formula	space group	functional	r²SCAN adsorption energy of O [eV]	CO adsorption energy (r2SCAN) [eV]	r2SCAN adsorption energy of O relative to that of CO [eV]
Pd₃Bi₂S₂(001) surface	C2/m	r²SCAN	1.38	-0.28	1.661